Calculated properties

Formula, Space group, Functional, Result
La2TiO5, Pnma, r2SCAN, magnetic moment 0.00 μB per formula unit
Zr2AlGe2Sb, Cmcm, r2SCAN, magnetic moment 0.00 μB per formula unit
Ni5GeAs, #185, r2SCAN, magnetic moment 0.00 μB per formula unit
Ba2AgH4, I4/mmm, r2SCAN, total magnetic moment per formula unit 0.00 μB
CsIF, #139, r2SCAN+rVV10, net magnetic moment 0.00 μB/formula unit
Ca2InTe2I3, #156, r2SCAN+rVV10, net moment 0.00 μB/formula unit
YAl, #221, r2SCAN, magnetic moment per formula unit 0.00 μB
Ni4IrSn, C2/m, r2SCAN, total spin moment 0.00 μB/formula unit
La4In2O4Te3, I4/mmm, r2SCAN, net moment 0.00 μB/formula unit
CoNiAl, #8, LDA, total magnetic moment 0.34 μB/formula unit
C14 WFe2, -, PBE, magnetic moment 1.14 μB/formula unit
Co2TaSn, #225, r2SCAN, net magnetisation per formula unit 2.99 μB